Computed values

At the r2SCAN+rVV10 level, orthorhombic NaBa<sub>2</sub>O (Cmme) (wavelength: 633, thickness: 10) shows a CIELAB red–green component of 6, a CIE b* of 18, a metric chroma (C*) of 19, a solar absorptivity of a planar surface of 46 %, a daylight transmittance at a film thickness of 10 nm of 81 % and a spectral width of the hyperbolic region of 0.00 eV.